[HSE06] GaAl3P2N2 in #139: formation energy = -0.1 eV/atom
[MACE-MPA-0 (machine-learned potential)] PdTa5 in #65: formation energy = -0.1 eV/atom
[HSE06 + SOC] interface of In0.3125Ga0.6875As0.75Sb0.25 with AlSb0.5As0.5 (substrate: InP(001)): electron barrier from the first layer into the second = 0.748 eV, hole barrier from the first layer into the second = 0.324 eV, computed first layer's gap = 0.495 eV, computed second layer's gap = 1.57 eV
[r2SCAN with HSE06 band edges] Li3NaSiO4 in #88, lithium monovacancy (V_Li), 16f site, fractional coordinates 0.0, 0.39, 0.32 (remark: further charges may be stable): transition level above valence band (0/-1) = 1.93 eV, transition level below conduction band (0/-1) = 4.54 eV
[r2SCAN+U] PtMnTeO6 in #163: rms displacement at 298 K (Mn, c) = 0.078 Å, rms displacement at 298 K (Mn, perpendicular to c) = 0.079 Å, rms displacement at 298 K (Pt, c) = 0.065 Å, rms displacement at 298 K (Pt, perpendicular to c) = 0.050 Å, rms displacement at 298 K (Te, c) = 0.066 Å, rms displacement at 298 K (Te, perpendicular to c) = 0.052 Å
[r2SCAN+D4] Gd2SeBr2 in #166: barrier to sliding = 0.91 meV/Å²
[r2SCAN+rVV10 with HSE06 band edges] SrSe(100)/TiO2(100) [P42/mnm] heterointerface: valence offset (film less substrate) = 2.20 eV, conduction offset (film less substrate) = 1.77 eV
[r2SCAN shifted to the HSE06 gap] YRbS4 in #125: computed onset above band gap = 1.19 eV, onset of direct absorption at 10 per μm = 3.72 eV, direct absorption at 589 nm = 0.00 per μm, efficiency of an ideal solar cell 0.5 μm thick by direct absorption = 2.2 %